InP4SnTlZn (space group I-4, #82) by SOGGA11 → cell volume V 398.6 Å³, number of formula units Z 2
Al6As5Sb (space group Pmm2, #25) by GFN1-xTB (tight binding) → cell volume V 266.8 Å³, number of formula units Z 1, volume per atom 22.23 Å³
CaPo (space group Fm-3m, #225) by DFT-r2SCAN → cell volume V (8 atoms) 279.8 Å³
As2Fe2Li (space group P4mm, #99) by DFT-r2SCAN → cell volume V (Z = 1) 93.40 Å³
NaSbZn (space group P63mc, #186) by DFT-PBE → cell volume V 140.3 Å³, number of formula units Z 2
K2AgRhF6 (space group R3) by DFT-r2SCAN → cell volume V (hexagonal axes) 483.9 Å³, number of formula units Z 3
GdIr3 (space group P63/mmc, #194) by DFT-r2SCAN → cell volume V 424.1 Å³, number of atoms in the cell 24, volume per atom 17.67 Å³
MoO12TeW2 (space group Pmmm, #47) by PET-OMAD-S (machine-learned potential) → cell volume V (Z = 1) 223.4 Å³
MgPd5Al4 (space group P4/mmm) by DFT (LDA) → cell volume V 140.9 Å³, number of formula units Z 1, volume per atom 14.09 Å³
Pb3SeTe2 (space group P-3m1) by DFT-PBEsol → cell volume V 190.0 Å³, number of atoms in the cell 6
I7Nb3Te (space group P3m1, #156) by PET-OMat-S+D3(BJ) (machine-learned potential) → cell volume V (Z = 1) 346.3 Å³
NaNbO4Rb2 (space group I-42m, #121) by SevenNet-0+D3(BJ) (machine-learned potential) → cell volume V 333.4 Å³, number of atoms in the cell 16
AlHg2KTe4 (space group C2221, #20) by DFT-r2SCAN → cell volume V 1112 Å³, number of atoms in the cell 32
HfO4Zr (space group I-4m2, #119) by DFT-PBEsol → cell volume V 167.9 Å³, number of formula units Z 2
A15 Nb3Al (space group Pm-3n) by rev-vdW-DF2 → cell volume V (Z = 2) 140.1 Å³
La4Se3S5 (space group P1) by GAM → cell volume V (12 atoms) 308.0 Å³
B8CrMn (space group P2/m, #10) by HSEsol → cell volume V (10 atoms) 70.38 Å³, volume per atom 7.038 Å³
AsCaGaO (space group P63mc, #186) by DFT-HSE06 → cell volume V (Z = 2) 152.2 Å³
Cu5Li2Zn5 (space group P3m1, #156) by DFT-r2SCAN → cell volume V 149.8 Å³, number of atoms in the cell 12
Pb6S5Se (space group P-3m1, #164) by CHGNet 0.3.0 (machine-learned potential) → cell volume V 331.7 Å³, number of formula units Z 1
HNaS (space group C2, #5) by PET-OMAD-S (machine-learned potential) → cell volume V 259.7 Å³, number of atoms in the cell 12, volume per atom 21.64 Å³
LiMgP (space group P63mc, #186) by PET-OMat-S (machine-learned potential) → cell volume V 109.2 Å³, number of atoms in the cell 6
Fe3Pd5 (space group Pm, #6) by EAM (force field) → cell volume V 109.6 Å³, number of formula units Z 1
BaGeNi (space group Pnma, #62) by DFT-r2SCAN → cell volume V (12 atoms) 303.5 Å³